With r2SCAN+rVV10, we obtain for R-3c LaAlO3(10-14) on P-4m2 InGaSb2(100) [zincblende (110)] a work of separation of 0.75 J/m², a shortest distance across of 1.93 Å and an interface dipole of -1.01 eV. Calculations on P-4m2 AlInP₂(100) [zincblende (110)] grown on Pnma Ca₂SiO₄(100) with r2SCAN+rVV10 yield a work of separation of 0.646 J/m², a shortest distance across of 1.81 Å and an interface dipole of 2.00 eV. Calculations on Pm-3m ScPd₃(100) grown on Fm-3m NaI(100) with r2SCAN+rVV10 (remark: this method failed a lab check: work of separation) yield a work of separation of 0.805 J/m². With r2SCAN+rVV10, we obtain for Tl(0001) on ZrO₂(101) (tetragonal zirconia structure) (remark: this method failed a lab check: a work of adhesion's change between two substrates) a work of separation of 0.470 J/m², a work of adhesion (at most twice the metal's surface energy) of 0.473 J/m² and a contact angle of 89.5 degrees.